- Na₃TeF [Pm-3m]: r2SCAN meta-GGA lowest q = 0 optical phonon frequency ν_opt (minus sign if imaginary) 112.7 cm-1, orientationally averaged electronic relative permittivity ε_r,∞ 3.698, zero-frequency electronic refractive index (directional average) 1.923, optical anisotropy Δn (n_e − n_o) 0.000
- Ba₂ZnTe₂F₂ [P-4m2]: GGA-PBEsol lowest q = 0 optical phonon frequency ν_opt (minus sign if imaginary) 60.19 cm-1